| compound | symmetry | functional | r2SCAN superconducting critical temperature from the anisotropic Eliashberg equations [K] | measured |
|---|---|---|---|---|
| orthorhombic HfWSi | #62 | anisotropic Eliashberg theory in r2SCAN | 0.0 | - |
| orthorhombic Nb2Ge | #70 | anisotropic Eliashberg theory in r2SCAN | 6.2 | Nb2Ge (phase not stated): superconducting temperature 1.9 K |